DFT results

[r2SCAN with HSE06 band edges] wurtzite-stannite Cu2CdGeS4 (Pmn21), F on S's site, site 2a at 0 0.35 0.9, in the growth that favours it most: formation energy (charge +1, Fermi level at VBM) = 0.38 eV, formation energy (charge -1, Fermi level at VBM) = 2.51 eV
[r2SCAN with HSE06 band edges] orthorhombic Sr₂ScGaO₅, Si_Ga, in the growth environment that most promotes this defect: formation energy (charge +1, Fermi level at VBM) = -2.10 eV
[r2SCAN with HSE06 band edges] monoclinic Ca₂V₂O₇ (C2/m), Oᵢ, in the growth environment that most promotes this defect: formation energy (charge +2, Fermi level at VBM) = -1.04 eV, formation energy (charge +1, Fermi level at VBM) = 0.55 eV, formation energy (charge 0, Fermi level at VBM) = 2.19 eV, formation energy (charge -1, Fermi level at VBM) = 4.85 eV, formation energy (charge -2, Fermi level at VBM) = 7.82 eV
[r2SCAN with HSE06 band edges] tetragonal Zn₂SnSiP₄ (I-4), Sn_Zn, 2a site (0, 0, 0), most favorable growth conditions for the defect: formation energy (charge +2, Fermi level at VBM) = -0.90 eV, formation energy (charge +1, Fermi level at VBM) = 0.55 eV, formation energy (charge 0, Fermi level at VBM) = 2.14 eV, formation energy (charge -1, Fermi level at VBM) = 4.26 eV, formation energy (charge -2, Fermi level at VBM) = 6.22 eV, formation energy (charge -3, Fermi level at VBM) = 8.73 eV
[r2SCAN with HSE06 band edges] rhombohedral Ba₃(AsO₄)₂ (R-3m), Si_As, in the growth environment that most promotes this defect (remark: further charges may be stable): formation energy (charge 0, Fermi level at VBM) = 1.46 eV, formation energy (charge -1, Fermi level at VBM) = 3.03 eV
[r2SCAN+rVV10 with HSE06 band edges] monoclinic Ba₃P₂Se₈ (P2₁/c), Pm_Ba, Wyckoff 4e, fractional coordinates (0.08, 0.01, 0.15), defect formation energy minimized over allowed chemical potentials (remark: further charges may be stable): formation energy (charge +1, Fermi level at VBM) = 0.16 eV, formation energy (charge -1, Fermi level at VBM) = 3.64 eV
[r2SCAN with HSE06 band edges] orthorhombic Ag₂(NO₃)Br (Pnma), F_O, 4c site at fractional coordinates (0.29, 0.25, 0.71), chemical potentials from the compound's predicted decomposition products (remark: By its imaginary polar vibration the perfect crystal would distort at 0 K, and these numbers are for the undistorted form): formation energy (charge +1, Fermi level at VBM) = 1.31 eV, formation energy (charge 0, Fermi level at VBM) = 1.55 eV, formation energy (charge -1, Fermi level at VBM) = 2.59 eV
[r2SCAN with HSE06 band edges] α-ZnP₂O₆, v_O, at (0.15, 0.49, 0.46), Wyckoff 8f, defect E_form minimized over allowed chemical potentials (remark: further charges may be stable): formation energy (charge +2, Fermi level at VBM) = -4.40 eV, formation energy (charge 0, Fermi level at VBM) = 1.67 eV, formation energy (charge -1, Fermi level at VBM) = 7.16 eV, formation energy (charge -2, Fermi level at VBM) = 12.96 eV